Calculated properties

Compound; Space group; System; Functional; Remark; Result
Ag2BeSiSe4; I-4, tetragonal; nickel atom occupying a beryllium lattice site; r2SCAN with HSE06 band edges; -; "zero phonon line (hole capture at charge -1) 1.68 eV; relaxation energy (hole capture at charge -1) 0.17 eV; mean phonon energy (hole capture at charge -1) 30 meV; lower bound on the Huang Rhys factor (hole capture at charge -1) 5.5; classical barrier to nonradiative capture (hole capture at charge -1) 3.41 eV; emission peak if radiative (hole capture at charge -1) 1.51 eV"
Zn2Sn2As3P; C2, monoclinic; oxygen atom occupying an arsenic lattice site, Wyckoff 4c, x = 0.25, y = 0.74, z = 0.78; r2SCAN+rVV10 with HSE06 band edges; further charges may be stable; "zero phonon line (electron capture at charge +1) 0.52 eV; relaxation energy (electron capture at charge +1) 0.24 eV; mean phonon energy (electron capture at charge +1) 17 meV; lower bound on the Huang Rhys factor (electron capture at charge +1) 13.6; classical barrier to nonradiative capture (electron capture at charge +1) 0.08 eV; emission peak if radiative (electron capture at charge +1) 0.28 eV"
NaRhZrO4; Imma, orthorhombic; nitrogen atom occupying an oxygen lattice site, site multiplicity 8, Wyckoff letter h, frac. coords 0 0.05 0.25; r2SCAN with HSE06 band edges; -; zero phonon line (hole capture at charge -1) 1.80 eV
Ba3InSe4Br; I4/mcm; V on In's site; r2SCAN+rVV10 with HSE06 band edges; -; "zero phonon line (electron capture at charge +1) 1.65 eV; relaxation energy (electron capture at charge +1) 0.61 eV; mean phonon energy (electron capture at charge +1) 22 meV; lower bound on the Huang Rhys factor (electron capture at charge +1) 27.3; classical barrier to nonradiative capture (electron capture at charge +1) 0.44 eV; emission peak if radiative (electron capture at charge +1) 1.03 eV"